Within r²SCAN, GdCuO2 (R-3m, rhombohedral) is found to have a bulk modulus of 123 GPa.
Within r²SCAN, Ti3InO (Pm-3m) is found to have a bulk modulus of 138 GPa.
BaGe2O5 (barium digermanate) (Cmce, orthorhombic) was studied in HSEsol, where its formation energy equals -2.20 eV per atom.
Within HSE06, the (101) surface of Sr2ScO3F (P4/nmm) (ending in O (out of ScO) over Sc (out of ScO) and OF, from the bulk band edges) is found to have a surface ionization energy of 5.40 eV.
Ag2SnTeSe2 (Cmc2_1, orthorhombic) was studied in r²SCAN+rVV10, where its electron effective mass equals 0.06 electron masses.
As measured, Co (P63/mmc) has a work function of 5 eV (approximate mid-value of reported values). hcp cobalt (10-10) was studied in r²SCAN, where its work function equals 4.74 eV.
Within r²SCAN, LuYO3 (P6_3/mmc, hexagonal) is found to have a bulk modulus of 152 GPa.
Within r²SCAN, ordered Hf0.75Zr0.25Zn (P4/mmm, tetragonal) is found to have a resistivity times mean free path along worst axis of 48.3 ×10⁻¹⁶ Ω m².
Within r²SCAN, ScMgRhAu (F-43m, cubic) is found to have a states at the Fermi level of 0.58 per eV per atom.
Within PBEsol, SrLaAgSe3 (Cmcm, orthorhombic) is found to have a computed band gap of 1.53 eV.
BaSn2O2(OH)2 (P2_1/m, monoclinic) was studied in r²SCAN+rVV10, where its elastic constant (C44) equals 8.1 GPa, its elastic constant (C55) equals 16.6 GPa, its elastic constant (C66) equals 9.8 GPa, its elastic constant (C15) equals -8.9 GPa, its elastic constant (C25) equals -5.8 GPa and its elastic constant (C35) equals -7.6 GPa.
Ge2V2O7 (C2/c, monoclinic) (at 600 K) was studied in r²SCAN+U, where its cubic forces at classical thermal displacements percent of harmonic equals 23, its four phonon percent of heat carrying phonons scattering equals 29 and its tunnelling percent of conductivity equals 26.
The (110) surface of ZnAl2Se4 (I-4) (ending in half a plane of AlSe2 over ZnAlSe2, from the bulk band edges) was studied in HSE06, where its surface electron affinity equals 3.91 eV.
K2PbP4O12 (I-4, tetragonal) was studied in r²SCAN, where its mean on site force constant (K) equals 33 N/m, its mean on site force constant (Pb) equals 93 N/m, its mean on site force constant (P) equals 1015 N/m and its mean on site force constant (O) equals 369 N/m.
SrSn(PO4)2 (C2/c) was studied in r²SCAN, where its strongest infrared line equals 950 cm-1, its strongest infrared line's intensity equals 2194 km/mol, its total infrared intensity equals 8349 km/mol and its highest polar longitudinal frequency equals 1213 cm-1.
Within HSE06, ZrSi2C3 (Imm2, orthorhombic) is found to have a volume of 12.1 Å³ per atom.